{"formula": "Sc₄AuCd₃", "sg": "P4/mmm", "xc": "DFT-r2SCAN", "cell volume V (Z = 1) [Å³]": 169.4}
{"formula": "Ba₂Ge₃Si", "sg": "P6̄m2", "xc": "PET-OMAD-S (machine-learned potential)", "volume of the unit cell [Å³]": 160.9, "number of formula units Z": 1}
{"formula": "RaBe3O4", "sg": "P1", "xc": "r²SCAN+rVV10", "unit-cell volume (Z = 2) [Å³]": 184.6, "volume per atom [Å³]": 11.54}
{"formula": "anti-CdI2-type Ti2O", "sg": "P-3m1", "xc": "SevenNet-l3i5 (machine-learned potential)", "unit-cell volume [Å³]": 36.99, "number of formula units Z": 1, "volume per atom [Å³]": 12.33}
{"formula": "δ-Ga₂O₃", "xc": "DFT-PBE", "unit cell volume [Å³]": 834.6, "number of formula units Z": 16}
{"formula": "SrCuIrO₅", "sg": "C2/c", "xc": "DFT-r2SCAN", "volume of the conventional unit cell (32 atoms) [Å³]": 404.8}
{"formula": "MgCoNi", "sg": "Amm2", "xc": "DFT-r2SCAN", "unit cell volume [Å³]": 312.5, "number of formula units Z": 8}
{"formula": "Zr₂GaC", "sg": "R3̄m", "xc": "DFT-r2SCAN", "unit cell volume (hexagonal axes) [Å³]": 202.3, "number of formula units Z": 3}
{"formula": "BaPtSn", "sg": "P213", "xc": "DFT-r2SCAN", "unit cell volume [Å³]": 365.2, "number of atoms in the cell": 12}
{"formula": "LiMgPdSn", "sg": "F4̄3m", "xc": "r²SCAN+rVV10", "unit cell volume [Å³]": 266.7, "number of formula units Z": 4}
{"formula": "Sc₄OsCl₄", "sg": "C2/c", "xc": "r²SCAN+rVV10", "volume of the conventional unit cell [Å³]": 776.2, "number of formula units Z": 4, "volume per atom [Å³]": 21.56}
{"formula": "CrRh₃", "sg": "Pm3̄m", "xc": "r²SCAN+rVV10", "unit cell volume (4 atoms) [Å³]": 53.69}